First-principles data

CGeSi2 (P3m1) by PET-OMat-S (machine-learned potential) -> volume of the unit cell 126.3 Å³, number of atoms in the cell 8
NbRu2Zr (Fm-3m) by DFT-HSE06 -> volume of the conventional unit cell (16 atoms) 260.2 Å³
B2NSb (P-6m2) by r²SCAN+rVV10 -> volume of the unit cell (4 atoms) 62.67 Å³
SnGeSi4 (Imm2) by GFN1-xTB (tight binding) -> volume of the conventional unit cell 286.3 Å³, number of atoms in the cell 12
YCl (yttrium monochloride) (R-3m) by DFT (LDA) -> unit-cell volume (hexagonal axes) 305.0 Å³, number of atoms in the cell 12
CoFe7 (I4/mmm) by DFT-PBEsol -> unit cell volume 175.0 Å³, number of atoms in the cell 16
Au3Bi4La3 (I-43d) by DFT-HSE06 -> unit-cell volume (Z = 4) 1110 Å³, volume per atom 27.75 Å³
Co10Fe3La2Ni2Th (C2) by DFT-r2SCAN -> volume of the unit cell 528.5 Å³, number of formula units Z 2